DFT results

Compound, Symmetry, System, Method, Remark, Electron band mass [m0]
tetragonal CdIn2SnAs4, I-42m, -, HSE06+SOC, -, 0.03
cubic IrAsTe, P213, -, r2SCAN, -, 1.10
tetragonal In5Ga2Sb7, I-4m2, -, HSE06, doubtful: the gap is so narrow that the bands may be inverted, 0.02
Bi3AsS3, P21/m, -, r2SCAN+rVV10, -, 0.17
triclinic C10H5F4MnO2, P-1, -, r2SCAN+rVV10, -, 4.30
tetragonal NaHg2TcO4, I-4m2, -, r2SCAN+rVV10, -, 6.70
rhombohedral H6SeSBr2, R3m, "(0001) biaxial strain, ε∥ = +1%, ε⊥ = 0", r2SCAN+D3(BJ), doubtful: it relaxed to a cell whose proportions differ from the given one's by over 8%, 0.53
triclinic C14H16Cl2N2O6, P-1, -, r2SCAN+rVV10, -, 30.00